According to r²SCAN, CaY2Sn2 in P4/mbm has an interband ε_2 at 0.5 eV of 26, an interband ε_2 at 0.75 eV of 24, an interband ε_2 at 1 eV of 16, an interband ε_2 at 1.25 eV of 19, an interband ε_2 at 1.5 eV of 19 and an interband ε_2 at 2 eV of 16.
According to r²SCAN, the Be2AlF7 (0001) surface in No. 148 (remark: may be polar) has a surface formation energy of 1.96 J m⁻².
According to r²SCAN, SrMoON2 in P1 has a theoretical band gap of 1.12 eV.
According to r²SCAN, TiCuAs2 in No. 129 has a position of the reflectivity dip of 440 nm and a R at the reflectance dip of 51 %.
At the r²SCAN level, PtAu2Ga6 in No. 71 shows a density of states at the Fermi energy including spin-orbit interaction of 0.38 per eV per atom.
At the r2SCAN+rVV10 level, AuInZrTe3 in No. 63 shows an occupied Zr 4d band center relative to the Fermi level of -3.05 eV, a 5s orbital population per Te atom (occupied states) of 1.8, an occupied Te 5s band center relative to the Fermi level of -11.83 eV, a 5p orbital population per Te atom (occupied states) of 4.4 and an occupied Te 5p band center relative to the Fermi level of -3.37 eV.
At the r2SCAN+rVV10 level, Ba3Al2Sb4 in No. 62 shows an electron effective mass along a of 0.65 m0, an electron mass parallel to the b-axis of 1.1 m0 and an electron effective mass along [001] of 1.8 m0.
At the r²SCAN level, Sc6SbP3S2 in No. 12 shows a 44 component of the elastic stiffness tensor in Voigt notation of 87.1 GPa, a 55 component of the elastic stiffness tensor in Voigt notation of 57.8 GPa, a 66 component of the elastic stiffness tensor in Voigt notation of 53.0 GPa, a 15 component of the elastic stiffness tensor in Voigt notation of 18.3 GPa, a 25 component of the elastic stiffness tensor in Voigt notation of -7.7 GPa and a 35 component of the elastic stiffness tensor in Voigt notation of -6.2 GPa.